DFT results

WMoSe4 (Pm) was studied in PBE+D3(BJ), where its volume of the conventional unit cell (12 atoms) equals 243.1 Å³ and its volume per atom equals 20.26 Å³.

Within SevenNet-0 (machine-learned potential), tetragonal SrS2 (I4/mcm) is found to have a unit cell volume (Z = 4) of 292.7 Å³.

Within optB88-vdW, CSe2 (P42/mnm) is found to have a volume of the unit cell (6 atoms) of 182.7 Å³.

Within r²SCAN, orthorhombic BiBO3 (P212121) is found to have a volume of the unit cell (Z = 4) of 259.4 Å³ and a volume per atom of 12.97 Å³.